Simulation summary

Q: What does r2SCAN give for orthorhombic MgZnS2 (#31)?
A: The cell volume per atom is 21.1 Å³/atom.